DFT results

| Compound | Symmetry | Case | Method | μe (AMSET, 600 K) [cm²/(V s)] | Electron drift mobility along the second-best axis at T = 600 K from AMSET [cm²/(V s)] | Ratio of POP to total scattering rate for electrons in the pristine crystal at T = 600 K [%] | Intrinsic electron–polar-phonon scattering rate at 600 K [per ps] | AMSET carrier mobility at an n-type doping level of 10¹⁹ cm⁻³ and T = 600 K [cm²/(V s)] | n-type electrical conductivity from AMSET at a carrier density of 10¹⁹ cm⁻³ and T = 600 K [S/cm] |
|---|---|---|---|---|---|---|---|---|---|
| CsNaSn2Sb2 | P3m1 | temperature: 600, bands: hse06, carriers: electrons, doping: 19 | AMSET without the carriers' screening of phonons (r2SCAN's bands fitted to HSE06's, with spin-orbit coupling) | 91 | 111 | 86 | 58.8 | 77 | 126 |